Computed values

Compound & Space group & Case & Functional & Remark & Result \\
\hline
As$_2$CsSe$_3$ & Pnma & Se-site vacancy (V$_{Se}$), 8d site (0.12, 0.51, 0.34) & HSE06 & further charges may be stable & charge-state transition level (+2/+1) referenced to the VBM 0.68 eV; charge-state transition level (+2/+1) under the CBM 1.40 eV; charge-state transition level (+1/0) referenced to the VBM 0.92 eV; charge-state transition level (+1/0) under the CBM 1.16 eV; charge-state transition level (0/-2) referenced to the VBM 1.77 eV; charge-state transition level (0/-2) under the CBM 0.31 eV \\
Hf$_3$N$_2$O$_3$ & Cmcm & Hf interstitial (Hf$_{i}$) & r²SCAN with HSE06 band edges & further charges may be stable & charge-state transition level (+1/0) referenced to the VBM 3.35 eV; charge-state transition level (+1/0) under the CBM 1.23 eV \\
Al$_{10}$B$_{12}$Ba$_8$O$_{41}$ & P$\bar{1}$ & F on the O site (F$_{O}$), Wyckoff site 2i, x = 0.06, y = 0.29, z = 0.87 & HSE06 & - & charge-state transition level (+1/-1) referenced to the VBM 4.66 eV; charge-state transition level (+1/-1) under the CBM 1.59 eV \\
Li$_8$N$_2$Te & I4$_1$md & Eu on the Li site (Eu$_{Li}$), Wyckoff 8b, (x, y, z) = (0, 0.15, 0.18) & r²SCAN with HSE06 band edges & - & charge-state transition level (+2/+1) referenced to the VBM 0.93 eV; charge-state transition level (+2/+1) under the CBM 2.45 eV; charge-state transition level (+1/0) referenced to the VBM 3.13 eV; charge-state transition level (+1/0) under the CBM 0.26 eV \\
orthorhombic BeN$_2$Si & - & Si interstitial (Si$_{i}$) & HSE06 & - & charge-state transition level (0/-1) referenced to the VBM 5.30 eV; charge-state transition level (0/-1) under the CBM 1.20 eV \\
Cu2CdSnSe2S2 & C2 & Al on Sn's site & HSE06 & - & charge-state transition level (0/-1) referenced to the VBM 0.04 eV; charge-state transition level (0/-1) under the CBM 0.81 eV \\
InS$_3$Sb & Pnma & Sn on the Sb site (Sn$_{Sb}$) & r²SCAN+rVV10 with HSE06 band edges & further charges may be stable & charge-state transition level (+1/-1) referenced to the VBM 0.82 eV; charge-state transition level (+1/-1) under the CBM 1.31 eV \\
As$_4$Be$_2$SiSn & I$\bar{4}$ & O on the As site (O$_{As}$) & r²SCAN with HSE06 band edges & - & charge-state transition level (+1/0) referenced to the VBM 0.28 eV; charge-state transition level (+1/0) under the CBM 1.04 eV; charge-state transition level (0/-1) referenced to the VBM 0.62 eV; charge-state transition level (0/-1) under the CBM 0.69 eV \\